{"formula": "Hf1 Si2 Ti1", "sg": "No. 26", "xc": "PET-MAD-S 1.6 (machine-learned potential)", "cell volume V [Å³]": 127.6, "number of atoms in the cell": 8, "volume per atom [Å³]": 15.96}
{"formula": "Nb1 Pb1 Ta7", "sg": "No. 44", "xc": "r2SCAN", "cell volume [Å³]": 336.8, "number of formula units Z": 2, "volume per atom [Å³]": 18.71}
{"formula": "Ag1 Ga3 Mg2", "sg": "No. 69", "xc": "r2SCAN", "cell volume V (Z = 8) [Å³]": 871.2}
{"formula": "Mo2 S3 Se1", "sg": "No. 6", "xc": "HSE06+D3", "cell volume [Å³]": 109.7, "number of formula units Z": 1, "volume per atom [Å³]": 18.28}
{"formula": "beta-CuCNS", "sg": "R3m", "xc": "PET-OMat-S (machine-learned potential)", "unit cell volume (hexagonal axes, 12 atoms) [Å³]": 210.2}
{"formula": "h-MgO", "sg": "P63/mmc", "xc": "PBE", "volume of the conventional unit cell (4 atoms) [Å³]": 45.32}
{"formula": "Sr2Cu2In", "sg": "Immm", "xc": "r2SCAN", "volume of the unit cell (10 atoms) [Å³]": 255.3, "volume per atom [Å³]": 25.53}
{"formula": "chromium disulfide", "sg": "No. 205", "xc": "PBEsol", "cell volume V [Å³]": 178.1, "number of atoms in the cell": 12, "volume per atom [Å³]": 14.85}
{"formula": "Cs1 Sb1 Se2", "sg": "No. 160", "xc": "HSE06", "unit-cell volume (hexagonal axes) [Å³]": 391.3, "number of atoms in the cell": 12}
{"formula": "bismuth tellurochloride", "sg": "No. 62", "xc": "r2SCAN+rVV10", "unit cell volume (12 atoms) [Å³]": 368.0}
{"formula": "Ba1 O4 Sr2 Zn1", "sg": "No. 63", "xc": "r2SCAN", "volume of the conventional unit cell [Å³]": 535.0, "number of formula units Z": 4, "volume per atom [Å³]": 16.72}
{"formula": "N2 Na2 Zr1", "sg": "No. 164", "xc": "r2SCAN+rVV10", "unit cell volume [Å³]": 85.70, "number of atoms in the cell": 5}
{"formula": "Al2 Pt1 Rh1", "sg": "No. 123", "xc": "HSE03", "cell volume V [Å³]": 54.95, "number of atoms in the cell": 4}
{"formula": "Cu2 Hg1 O2 Se2 Sr2", "sg": "No. 139", "xc": "r2SCAN", "cell volume [Å³]": 338.2, "number of formula units Z": 2}
{"formula": "C3 N1 Ti4", "sg": "No. 221", "xc": "rev-vdW-DF2", "cell volume (8 atoms) [Å³]": 79.52}
{"formula": "Sr2MnO4", "sg": "I4/mmm", "xc": "PBE", "cell volume (14 atoms) [Å³]": 183.4}
{"formula": "Mn2Pd4AlSb", "sg": "P4/mmm", "xc": "r2SCAN", "volume of the conventional unit cell (8 atoms) [Å³]": 124.6, "volume per atom [Å³]": 15.58}
{"formula": "Ga1 S2", "sg": "No. 12", "xc": "r2SCAN+rVV10", "unit cell volume (Z = 4) [Å³]": 232.4}
{"formula": "niobium monoxide", "sg": "No. 187", "xc": "MACE-MPA-0 (machine-learned potential)", "unit-cell volume [Å³]": 22.41, "number of formula units Z": 1, "volume per atom [Å³]": 11.21}
{"formula": "Ba1 C2 Mg1 N4", "sg": "No. 166", "xc": "mBEEF", "unit cell volume (hexagonal axes, 24 atoms) [Å³]": 369.6, "volume per atom [Å³]": 15.40}
{"formula": "Bi2 In2 S1 Te5", "sg": "No. 10", "xc": "r2SCAN+D3(BJ)", "unit-cell volume [Å³]": 316.3, "number of atoms in the cell": 10}
{"formula": "La2Pd2Tl", "sg": "P4/mbm", "xc": "PBEsol", "volume of the unit cell (Z = 2) [Å³]": 240.7}
{"formula": "LiSc6RuI12", "sg": "R-3", "xc": "r2SCAN+rVV10", "cell volume (hexagonal axes, Z = 3) [Å³]": 1942, "volume per atom [Å³]": 32.36}
{"formula": "PdNi2", "sg": "P-3m1", "xc": "MEAM (force field)", "volume of the unit cell [Å³]": 37.44, "number of formula units Z": 1}
{"formula": "Al2CrTe4", "sg": "I4/m", "xc": "r2SCAN", "unit-cell volume [Å³]": 448.0, "number of atoms in the cell": 14}
{"formula": "Si2 Ti1 Zr1", "sg": "No. 26", "xc": "PET-OMat-S (machine-learned potential)", "unit cell volume (8 atoms) [Å³]": 131.6, "volume per atom [Å³]": 16.45}
{"formula": "Cu1 F1 Se1 Sr1", "sg": "No. 129", "xc": "r2SCAN+D3(BJ)", "unit-cell volume [Å³]": 143.2, "number of formula units Z": 2, "volume per atom [Å³]": 17.90}
{"formula": "HfZr3Si8", "sg": "C222", "xc": "PET-MAD-S 1.6 (machine-learned potential)", "volume of the conventional unit cell [Å³]": 395.4, "number of formula units Z": 2}
{"formula": "W2Mn3Fe", "sg": "P63/mmc", "xc": "r2SCAN", "unit-cell volume (12 atoms) [Å³]": 155.9}
{"formula": "zinc-blende cadmium selenide", "sg": "No. 216", "xc": "bond-order (force field)", "unit cell volume (8 atoms) [Å³]": 220.8, "volume per atom [Å³]": 27.60}
{"formula": "C6H2F4O2", "sg": "No. 14", "xc": "r2SCAN+rVV10", "unit cell volume [Å³]": 283.6, "number of formula units Z": 2}
{"formula": "O7 Sn2 Sr3", "sg": "No. 63", "xc": "PBEsol", "unit cell volume [Å³]": 678.3, "number of formula units Z": 4}